First-principles data

Tl$_3$La$_2$NdTe$_6$ (C2/m, no. 12) / r2SCAN+rVV10 shifted to the HSE06 gap / refractive index in the long-wavelength limit: 2.89 / electronic part of the relative permittivity (ε$_{el}$): 8.38 / n at 589 nm: 3.30 / static electronic birefringence: 0.007 / birefringence at 589 nm: 0.010 / direct optical absorption onset E$_{onset}$ at 1 μm⁻¹: 2.44 eV
Cs2Pa3PuO12 (R-3m) / r2SCAN shifted to the HSE06 gap / refractive index in the long-wavelength limit: 2.02 / electronic part of the relative permittivity (ε$_{el}$): 4.07 / n at 589 nm: 2.12 / static electronic birefringence: 0.012 / birefringence at 589 nm: 0.040 / Abbe number: 10
iron(II) dithionate (FeS$_2$O$_6$) (P$\bar{1}$, no. 2) / r2SCAN+U shifted to the HSE06 gap / refractive index in the long-wavelength limit: 1.68 / electronic part of the relative permittivity (ε$_{el}$): 2.82 / n at 589 nm: 1.70 / static electronic birefringence: 0.123 / birefringence at 589 nm: 0.140 / Abbe number: 37
NaSmCl$_4$ (P$\bar{1}$, no. 2) / r2SCAN+rVV10 shifted to the HSE06 gap / refractive index in the long-wavelength limit: 1.77 / electronic part of the relative permittivity (ε$_{el}$): 3.13 / n at 589 nm: 1.80 / static electronic birefringence: 0.034 / birefringence at 589 nm: 0.038 / Abbe number: 39
Mg$_3$Mn$_3$(AsO$_4$)$_4$ (P2$_1$/c, no. 14) / r2SCAN+U shifted to the HSE06 gap / refractive index in the long-wavelength limit: 1.74 / electronic part of the relative permittivity (ε$_{el}$): 3.01 / n at 589 nm: 1.76 / static electronic birefringence: 0.038 / birefringence at 589 nm: 0.041 / Abbe number: 43
gadolinium oxyhydroxide (GdO(OH)) (P2$_1$/m, no. 11) / r2SCAN shifted to the HSE06 gap / refractive index in the long-wavelength limit: 1.88 / electronic part of the relative permittivity (ε$_{el}$): 3.53 / n at 589 nm: 1.91 / static electronic birefringence: 0.051 / birefringence at 589 nm: 0.053 / Abbe number: 47
KNaReH9 (Pnma) / r2SCAN shifted to the HSE06 gap / refractive index in the long-wavelength limit: 1.76 / electronic part of the relative permittivity (ε$_{el}$): 3.10 / n at 589 nm: 1.79 / static electronic birefringence: 0.012 / birefringence at 589 nm: 0.012 / Abbe number: 40
C$_{11}$H$_{10}$Cl$_2$CuIN$_2$S$_2$ (P$\bar{1}$, no. 2) / r2SCAN+rVV10 shifted to the HSE06 gap / refractive index in the long-wavelength limit: 1.86 / electronic part of the relative permittivity (ε$_{el}$): 3.48 / n at 589 nm: 1.94 / static electronic birefringence: 0.157 / birefringence at 589 nm: 0.173 / Abbe number: 11
K2ReN3 (Cmcm) / r2SCAN shifted to the HSE06 gap / refractive index in the long-wavelength limit: 2.26 / electronic part of the relative permittivity (ε$_{el}$): 5.11 / n at 589 nm: 2.48 / static electronic birefringence: 0.176 / birefringence at 589 nm: 0.637 / direct optical absorption onset E$_{onset}$ at 1 μm⁻¹: 1.67 eV
sodium pentafluorotellurate(IV) (NaTeF$_5$) (Pnma, no. 62) / r2SCAN shifted to the HSE06 gap / refractive index in the long-wavelength limit: 1.52 / electronic part of the relative permittivity (ε$_{el}$): 2.30 / n at 589 nm: 1.53 / static electronic birefringence: 0.086 / birefringence at 589 nm: 0.092 / Abbe number: 48
Cs$_4$Np$_3$Si$_4$O$_{17}$ (C2/m, no. 12) / r2SCAN shifted to the HSE06 gap / refractive index in the long-wavelength limit: 2.16 / electronic part of the relative permittivity (ε$_{el}$): 4.67 / n at 589 nm: 1.84 / static electronic birefringence: 0.976 / birefringence at 589 nm: 0.148 / direct optical absorption onset E$_{onset}$ at 1 μm⁻¹: 0.92 eV
Li$_2$SmGdF$_8$ (I$\bar{4}$, no. 82) / r2SCAN shifted to the HSE06 gap / refractive index in the long-wavelength limit: 1.47 / electronic part of the relative permittivity (ε$_{el}$): 2.15 / n at 589 nm: 1.47 / static electronic birefringence: 0.014 / birefringence at 589 nm: 0.015 / Abbe number: 120